Computed values

orthorhombic zirconium silicate (Pmc21) by SevenNet-0 (machine-learned potential) → unit cell volume (Z = 2) 188.9 Å³, volume per atom 15.74 Å³
trigonal Sb4Te3 (P-3m1) by r2SCAN+rVV10 → unit cell volume 237.7 Å³, number of atoms in the cell 7
cubic TiWMoOs (F-43m) by r²SCAN → unit cell volume (Z = 4) 242.9 Å³
orthorhombic Ti2VMoSi8 (C222) by GGA-PBEsol → unit cell volume 320.4 Å³, number of atoms in the cell 24
cubic Si3As4 (Fd-3m) by GGA-PBEsol → unit cell volume 1101 Å³, number of formula units Z 8, volume per atom 19.67 Å³
rhombohedral MgHfF6 (R-3) by LDA → unit cell volume (hexagonal axes, 24 atoms) 358.9 Å³, volume per atom 14.95 Å³
trigonal In3As2Sb (P3m1) by SevenNet-l3i5 (machine-learned potential) → unit cell volume (6 atoms) 191.8 Å³, volume per atom 31.96 Å³
HfOsAs (P-62m) by GGA-PBEsol → unit cell volume (9 atoms) 144.2 Å³
trigonal Co4Al5Si (P3m1) by r²SCAN → unit cell volume 130.2 Å³, number of formula units Z 1
rhombohedral KLaO2 (R-3m) by GGA-PBEsol → unit cell volume (hexagonal axes, 12 atoms) 218.5 Å³, volume per atom 18.21 Å³
hcp cadmium by vdW-DF-C09 → unit cell volume (2 atoms) 40.08 Å³, volume per atom 20.04 Å³
monoclinic Sc2SbTe3 (P21/m) by r2SCAN+rVV10 → unit cell volume 715.2 Å³, number of atoms in the cell 24